PdPtS2 (Pmm2, #25)
functional: PET-OMat-S (machine-learned potential)
cell volume V (Z = 2): 153.3 Å³

2H-BaNiO3
functional: PET-OMAD-S+D3(BJ) (machine-learned potential)
cell volume V (Z = 2): 126.1 Å³

Li3Pd4Ga2 (P-3m1, #164)
functional: r²SCAN
cell volume V (Z = 1): 123.1 Å³

BaCaF2Cl2 (R-3m, #166)
functional: PET-MAD-S 1.6 (machine-learned potential)
cell volume V (hexagonal axes): 427.3 Å³
number of formula units Z: 3

In3Se2S2 (C2/m, #12)
functional: GGA-PBEsol
cell volume V (14 atoms): 326.8 Å³

CaZn2P2 (P-3m1, #164)
functional: MS2
cell volume V (Z = 1): 94.15 Å³

ordered MgMnS1.5Se0.5 (Cm, #8)
functional: HSE
cell volume V: 372.9 Å³
number of atoms in the cell: 16
volume per atom: 23.30 Å³

TaWTi2Si4 (Pmm2, #25)
functional: SevenNet-l3i5 (machine-learned potential)
cell volume V: 121.8 Å³
number of formula units Z: 1
volume per atom: 15.23 Å³

TaNbW2S8 (P1, #1)
functional: PBE+D3(BJ)
cell volume V: 213.7 Å³
number of formula units Z: 1

MnGaGe (P4/nmm, #129)
functional: HSE
cell volume V (6 atoms): 104.1 Å³
volume per atom: 17.36 Å³

Ga4BiAs3 (P-43m, #215)
functional: HSE
cell volume V: 198.6 Å³
number of formula units Z: 1

LaAsP4 (P21/m, #11)
functional: r²SCAN
cell volume V: 276.8 Å³
number of atoms in the cell: 12
volume per atom: 23.07 Å³

SrGeSi5N8 (Cm, #8)
functional: HSE
cell volume V (Z = 2): 360.9 Å³

Sm3NiHg10 (Pmmm)
functional: GGA-PBE
cell volume V (14 atoms): 339.2 Å³
volume per atom: 24.23 Å³

MgYNiCu (F-43m, #216)
functional: r²SCAN
cell volume V (16 atoms): 278.1 Å³
volume per atom: 17.38 Å³

Hf4NiAuP2 (Pm, #6)
functional: r²SCAN
cell volume V (Z = 1): 137.7 Å³

Nb4C2Te3 (P-6m2, #187)
functional: GGA-PBE
cell volume V: 179.6 Å³
number of atoms in the cell: 9
volume per atom: 19.96 Å³

CaLaAu2 (Fm-3m, #225)
functional: r²SCAN
cell volume V: 403.2 Å³
number of formula units Z: 4

NiPtS2 (P42/m)
functional: r²SCAN
cell volume V (Z = 4): 255.2 Å³

Hf4InB2P (P-6m2, #187)
functional: BEEF-vdW
cell volume V (8 atoms): 141.9 Å³
volume per atom: 17.73 Å³

RbFeOF2 (Ima2, #46)
functional: r2SCAN+U
cell volume V: 279.6 Å³
number of formula units Z: 4

γ-ZnCl2
functional: DFT-LDA
cell volume V: 130.1 Å³
number of atoms in the cell: 6

BaAgZn2 (R-3m)
functional: r2SCAN+SOC
cell volume V (hexagonal axes): 307.6 Å³
number of formula units Z: 3
volume per atom: 25.63 Å³

MgZnSiO4 (Cm)
functional: GGA-PBEsol
cell volume V (14 atoms): 144.3 Å³
volume per atom: 10.31 Å³

LuSF (P4/nmm, #129)
functional: r²SCAN
cell volume V: 91.92 Å³
number of atoms in the cell: 6
volume per atom: 15.32 Å³

Zn4SbB3O10 (Cm, #8)
functional: MACE-MPA-0 (machine-learned potential)
cell volume V: 435.7 Å³
number of atoms in the cell: 36

CaLa2TiO6 (P21/c)
functional: r2SCANh
cell volume V (20 atoms): 270.0 Å³

MgTiIrAl (F-43m)
functional: PET-OMAD-S+D3(BJ) (machine-learned potential)
cell volume V (16 atoms): 230.5 Å³

Hf4CN3 (Pmmm)
functional: HISS
cell volume V (8 atoms): 93.70 Å³

Zr3Cr2Cu (Cmmm)
functional: GGA-PBEsol
cell volume V: 198.8 Å³
number of atoms in the cell: 12
volume per atom: 16.56 Å³

L12 Pd3Sn
functional: GGA-PBEsol
cell volume V: 62.80 Å³
number of formula units Z: 1

Gd3Ag2Al (P4/mmm, #123)
functional: r²SCAN
cell volume V (6 atoms): 145.6 Å³